First-principles data

According to r²SCAN shifted to the HSE06 gap, F₆Li₂SnZn [#146] has an onset of direct absorption at 1 per μm of 5.01 eV, a computed onset above band gap of 0.45 eV, an onset of direct absorption at 10 per μm of 5.18 eV, a direct absorption at 589 nm of 0.00 per μm and an efficiency of an ideal solar cell 0.5 μm thick by direct absorption of 0.0 %. According to r2SCAN meta-GGA, Ba₂N₄NaTc [#59] has an electron mass (along a) of 0.65 m_e, an electron mass (along b) of 0.65 m_e and an electron mass (along c) of 1.6 m_e. According to r²SCAN+U, Cl₈CuMn₂Sn [#10] has a magnetisation of 0.36 T and a spin polarisation at Fermi level of 97 %. According to r2SCAN meta-GGA, CPuRe₂Si [#63] has a mean Bader charge (Pu) of 1.57 e, a mean Bader charge (Re) of -0.04 e, a mean Bader charge (Si) of -0.10 e and a mean Bader charge (C) of -1.38 e. According to r2SCAN meta-GGA, AlIrY₂ [#11] has a mean Bader basin volume (Y) of 17.3 Å³, a mean Bader basin volume (Ir) of 36.0 Å³ and a mean Bader basin volume (Al) of 23.4 Å³. At the GGA-PBEsol level, Na2CuGaF6 [C2/m] shows a mean electronic relative permittivity of 2.182, a long-wavelength refractive index (mean over directions) of 1.477 and a lowest optical phonon at the zone centre (negative if imaginary) of 18.28 cm⁻¹. At the HSE06 hybrid DFT level, interstitial Ge in clinopyroxene MgGeO3 [C2/c] (remark: further charges may be stable) shows a transition level above valence band (+4/+2) of 1.77 eV, a transition level below conduction band (+4/+2) of 2.82 eV, a transition level above valence band (+2/0) of 3.12 eV and a transition level below conduction band (+2/0) of 1.47 eV. According to r²SCAN+rVV10, In2SiSe5 [P21/c] has a volume of 28.0 Å³/atom.